Simulation summary

Ti$_{4}$InC$_{2}$As (P$\bar{6}$m2, hexagonal)
functional: r²SCAN
arsenic electric field gradient (V$_{zz}$): -11.1 ×10²¹ V/m²
EFG asymmetry parameter η at the As site: 0.00
magnitude of e²qQ/h at the As site: 83.6 MHz
highest pure quadrupole resonance frequency of arsenic: 41.8 MHz

BaAgP$_{3}$O$_{9}$ (P2$_{1}$2$_{1}$2$_{1}$, orthorhombic), Sr$_{Ag}$ defect
functional: r²SCAN with HSE06 band edges
remark: further charges may be stable
number of unpaired electrons in the +1 charge state: 0.00
number of unpaired electrons in the 0 charge state: 1